First-principles data

compound; space group; functional; result
alpha-zirconium; P6₃/mmc; ADP (force field); "conventional cell volume 46.30 Å³; number of atoms in the cell 2; volume per atom 23.15 Å³"
mercury(II) arsenate; R-3m; r²SCAN; "conventional cell volume (hexagonal axes) 496.9 Å³; number of formula units Z 3"
cubic perovskite strontium hafnate; -; SCAN; "conventional cell volume 69.40 Å³; number of formula units Z 1; volume per atom 13.88 Å³"
cesium fluoride; P6₃/mmc; r²SCAN; "conventional cell volume 106.8 Å³; number of formula units Z 2"
Ba₂Lu₂O₄Te; P-1; PBE; conventional cell volume (18 atoms) 404.1 Å³
calcium magnesium manganese oxide Ca₃MgMnO₆; R-3c; r2SCAN+U; "conventional cell volume (hexagonal axes) 759.0 Å³; number of atoms in the cell 66"
cesium rubidium mercury sulfide Cs₂Rb₂HgS₂; R-3m; r2SCAN+rVV10; "conventional cell volume (hexagonal axes, Z = 3) 772.6 Å³; volume per atom 36.79 Å³"
intermetallic LaRh₂InBi; I4mm; PET-OMat-S (machine-learned potential); "conventional cell volume 235.8 Å³; number of formula units Z 2"
intermetallic W₅Ta; P4/mmm; PBEsol; "conventional cell volume (Z = 1) 95.92 Å³; volume per atom 15.99 Å³"
ordered InAl₀.₅Ga₀.₅ZnO₄; R3m; LDA+U; "conventional cell volume (hexagonal axes) 466.5 Å³; number of atoms in the cell 42; volume per atom 11.11 Å³"
intermetallic Hf₆RuIr₅; P2/m; r²SCAN; "conventional cell volume 207.6 Å³; number of atoms in the cell 12"
Zn₃BeN₂O; P4/mmm; PBEsol+U; "conventional cell volume 67.29 Å³; number of formula units Z 1"
potassium hafnium fluoride KHfF₅; Pnma; r²SCAN; conventional cell volume (Z = 4) 456.1 Å³
potassium iridium telluride KIrTe₂; P-3m1; optB88-vdW; "conventional cell volume (4 atoms) 115.3 Å³; volume per atom 28.82 Å³"
antifluorite magnesium silicide; -; r2SCAN+rVV10; "conventional cell volume 253.3 Å³; number of atoms in the cell 12"
titanium platinum silicide Ti₂PtSi₂; C2/m; PBEsol; "conventional cell volume (10 atoms) 147.3 Å³; volume per atom 14.73 Å³"